Simulation summary

When MnFe₄ (No. 166) is calculated with r2SCAN meta-GGA, the unit cell volume (hexagonal axes) is 189.1 Å³, the number of formula units Z is 3 and the volume per atom is 12.61 Å³.
When CCl4 (I-43m) is calculated with rev-vdW-DF2, the unit cell volume (10 atoms) is 272.3 Å³.